- orthorhombic BaPt4B (Pnma): r2SCAN mean Bader basin volume (Ba) 22.0 Å³, mean Bader basin volume (Pt) 19.2 Å³, mean Bader basin volume (B) 6.1 Å³
- orthorhombic KNaReH9 (Pnma): r2SCAN mean Bader basin volume (K) 20.8 Å³, mean Bader basin volume (Na) 9.5 Å³, mean Bader basin volume (Re) 13.4 Å³, mean Bader basin volume (H) 8.9 Å³
- orthorhombic BaP6N12H4 (Fmm2): r2SCAN mean Bader basin volume (Ba) 25.0 Å³, mean Bader basin volume (P) 3.4 Å³, mean Bader basin volume (N) 16.6 Å³, mean Bader basin volume (H) 3.2 Å³
- Yb(OH)2Cl (Pnma): r2SCAN+rVV10 mean Bader basin volume (Yb) 12.2 Å³, mean Bader basin volume (O) 12.8 Å³, mean Bader basin volume (H) 2.0 Å³, mean Bader basin volume (Cl) 25.9 Å³